First-principles data

With PBEsol, we obtain for CoPd3Au2Sn8 (Pm) a cell volume (Z = 1) of 292.6 Å³.
Calculations on Ca3HfZr2Sb6 (Cm) with HSE06 yield a cell volume (24 atoms) of 683.9 Å³.
Calculations on Ca10Sb4O3 (I4/mmm) with r2SCAN yield a cell volume of 800.0 Å³ and a number of atoms in the cell of 34.
With EAM (force field), we obtain for Mg2Pb (Fm-3m) a cell volume (12 atoms) of 367.2 Å³ and a volume per atom of 30.60 Å³.
With r2SCAN+rVV10, we obtain for tetragonal BaPb2SnTe4 (P4/mmm) a cell volume of 288.8 Å³, a number of formula units Z of 1 and a volume per atom of 36.10 Å³.
Calculations on rhombohedral V5O6 (R-3) with r2SCAN+U yield a cell volume (hexagonal axes, 33 atoms) of 338.9 Å³.
Calculations on tetragonal GdMnSi (P4/nmm) with r2SCAN yield a cell volume of 118.4 Å³ and a number of formula units Z of 2.
With PBEsol, we obtain for orthorhombic Ag3In (Pmm2) a cell volume of 71.35 Å³ and a number of formula units Z of 1.
With r2SCAN+SOC, we obtain for triclinic CdGaAlSeS2Te (P1) a cell volume (7 atoms) of 182.6 Å³.
Calculations on hexagonal SrCuPb (P6_3/mmc) with PET-OMAD-S (machine-learned potential) (remark: doubtful: it relaxed to a cell whose proportions differ from the given one's by over 8%) yield a cell volume (6 atoms) of 163.6 Å³.
Calculations on orthorhombic CoRh2Zn (Pmc2_1) with r2SCAN yield a cell volume of 208.8 Å³ and a number of formula units Z of 4.
Calculations on Zr2WMoN4 (Cm) with rev-vdW-DF2 yield a cell volume (16 atoms) of 179.3 Å³ and a volume per atom of 11.20 Å³.
With PBEsol, we obtain for orthorhombic Au2InGaS4 (P222_1) a cell volume (16 atoms) of 354.1 Å³.
Calculations on rhombohedral RuNiSi4 (R-3m) with PBE yield a cell volume (hexagonal axes) of 257.8 Å³, a number of formula units Z of 3 and a volume per atom of 14.32 Å³.
With r2SCAN+rVV10, we obtain for trigonal CsPuCl6 (P-31c) a cell volume (16 atoms) of 533.0 Å³.
Calculations on cubic LiCu3 (Pm-3m) with r2SCAN yield a cell volume (4 atoms) of 46.10 Å³.
With r2SCAN, we obtain for B2 nickel monoaluminide (Pm-3m) a cell volume of 23.43 Å³ and a number of atoms in the cell of 2.
With PET-OMat-S (machine-learned potential), we obtain for orthorhombic LaAu (Cmcm) a cell volume of 223.5 Å³ and a number of atoms in the cell of 8.
Calculations on monoclinic NbVO5 (P2_1/m) with CHGNet 0.3.0+D3(BJ) (machine-learned potential) yield a cell volume (14 atoms) of 164.4 Å³ and a volume per atom of 11.75 Å³.
With PET-OMat-S (machine-learned potential), we obtain for cubic K2HgTe (Fm-3m) a cell volume (16 atoms) of 594.2 Å³.
With r2SCAN+rVV10, we obtain for Mg2GaAlAs2Te2 (Pm) a cell volume of 218.2 Å³ and a number of formula units Z of 1.
With optB88-vdW, we obtain for alpha-germanium monotelluride (R3m) a cell volume (hexagonal axes, Z = 3) of 170.6 Å³ and a volume per atom of 28.44 Å³.
Calculations on antiperovskite Ba3SnO with SCAN yield a cell volume of 162.8 Å³, a number of formula units Z of 1 and a volume per atom of 32.56 Å³.
Calculations on NaGaO2 (I-42d) with SevenNet-0 (machine-learned potential) yield a cell volume (Z = 4) of 216.7 Å³.